Computed values

Ca2Pt5Ag5 (Pmmm, No. 47) was studied in r²SCAN, where its Ca 3d partial density of states at the Fermi level per eV per Ca atom equals 0.11, its Pt 5d partial density of states at the Fermi level per eV per Pt atom equals 0.42 and its Ag 4d partial density of states at the Fermi level per eV per Ag atom equals 0.044.
Within r²SCAN, dinickel nitride (P4/mmm, No. 123) is found to have a rigidity modulus of 85 GPa and an E-modulus of 229 GPa.
The H interstitial (H_i) in silver copper sulfide (Pnma, No. 62) was studied in r2SCAN with HSE06 band edges, where its (−1/+1) thermodynamic transition level above the valence band edge equals 0.61 eV and its (−1/+1) thermodynamic transition level below the conduction band edge equals 0.61 eV.
Within r²SCAN, Al4NPAs2 (P-42m, No. 111) (-1% biaxial strain in the (001) plane) (remark: without LO-TO splitting) is found to have a highest phonon wavenumber at q = 0 (without LO–TO splitting) of 514 cm⁻¹.
Within r²SCAN, cubic perovskite SrNbO3 is found to have an electric field gradient V_zz at Sr of 0.00 ×10²¹ V/m², an electric field gradient V_zz at Nb of 0.00 ×10²¹ V/m², an electric field gradient V_zz at O of -0.46 ×10²¹ V/m², a quadrupole asymmetry parameter for oxygen of 0.00, a magnitude of e²qQ/h at the O site of 0.288 MHz and a highest pure quadrupole resonance frequency of oxygen of 0.086 MHz.
KY2CuS4 (Cmcm, No. 63) was studied in r2SCAN shifted to the HSE06 gap, where its refractive index n along [100] at λ = 589 nm equals 2.50, its index of refraction along b at a wavelength of 589 nm equals 2.42 and its refractive index along the c axis at 589 nm equals 2.58.
Ba3P2O(010) surface (Pbam, No. 55) (outermost layer Ba, subsurface O, from the bulk band edges) was studied in r2SCAN+rVV10 (remark: The ionisation energy lies outside the usual range, so it may be wrong), where its conduction band minimum below the vacuum level equals 0.7 eV.
Within r2SCAN+rVV10 and HSE06, ZnMnTeSe (R3m, No. 160) is found to have a highest LO frequency of the IR-active modes of 241 cm⁻¹.
Within r²SCAN, SrRuPF (P4/nmm) is found to have an avg. Bader vol. (Sr) of 17.0 Å^3, an avg. Bader vol. (Ru) of 17.4 Å^3, an avg. Bader vol. (P) of 21.4 Å^3 and an avg. Bader vol. (F) of 14.2 Å^3.
Sr3NiAg (C2/m, No. 12) was studied in r²SCAN, where its average Sr Bader charge equals 0.99 e, its average Ni Bader charge equals -1.31 e and its average Ag Bader charge equals -1.67 e.
corundum-type In2O3 (R-3c) was studied in r²SCAN, where its total magnetic moment per atom equals 0.0 μB per atom.
Within r²SCAN, ScMgIr (I4mm) is found to have a ρ × λ (worst axis) of 348 ×10⁻¹⁶ Ω m².
Within r²SCAN, Ge3Si2C (P3m1, No. 156) (+2.4% biaxial strain in the (11-20) plane, other dimensions held) is found to have a N(E) within ~0.2 eV of E_F of 0.064 states/eV per atom, an E(ε) − E(0) of 15.05 meV per atom and a half-trace of the in-plane stress tensor (compression negative) of 5.212 GPa.
Within LDA, Be4Se3O (P-43m, No. 215) is found to have a calculated VBM–CBM gap of 1.7 eV.
Holes in BiTeO4 (C2) was studied in HSE06 with spin–orbit coupling, where its peak thermoelectric power factor per relaxation time at 300 K equals 14 ×10¹⁰ W/(m K² s), its peak thermoelectric power factor per relaxation time at 600 K equals 20 ×10¹⁰ W/(m K² s) and its peak thermoelectric power factor per relaxation time at 900 K equals 23 ×10¹⁰ W/(m K² s).
Within r2SCAN with spin–orbit coupling, valence-band holes in chalcopyrite Ga0.5Al0.5P is found to have a Seebeck coefficient (1e+18 cm⁻³ doping, 300 K) of 553 μV/K, a Seebeck coefficient (1e+19 cm⁻³ doping, 300 K) of 357 μV/K, a Seebeck coefficient (1e+20 cm⁻³ doping, 300 K) of 180 μV/K and a Seebeck coefficient (1e+21 cm⁻³ doping, 300 K) of 51 μV/K.